DFT results

With r2SCAN, harmonic, we obtain for intermetallic YNi5Zn7 (#44) a highest r2SCAN phonon frequency of 317 cm-1, a r2SCAN frequency of the softest cell-doubling mode (imaginary shown as negative) of 55 cm-1, an upper-to-lower edge frequency ratio of the lowest phonon band gap (r2SCAN, 1 if no gap) of 1 and a harmonic vibrational heat capacity per unit volume at 298 K calculated with r2SCAN of 2.913 MJ/(m³·K). Calculations on yttrium gallium nitride (YGaN2) (#33) with r2SCAN, harmonic yield a highest r2SCAN phonon frequency of 708 cm-1, a r2SCAN frequency of the softest cell-doubling mode (imaginary shown as negative) of 52 cm-1, an upper-to-lower edge frequency ratio of the lowest phonon band gap (r2SCAN, 1 if no gap) of 1.22 and a harmonic vibrational heat capacity per unit volume at 298 K calculated with r2SCAN of 2.222 MJ/(m³·K). With r2SCAN, harmonic, we obtain for cobalt nickel silicide (CoNi7Si8) (#2) a highest r2SCAN phonon frequency of 423 cm-1, a r2SCAN frequency of the softest cell-doubling mode (imaginary shown as negative) of 80 cm-1 and a ratio of the upper to the lower edge of the first phononic band gap (r2SCAN, 1 if gapless) of 1.00.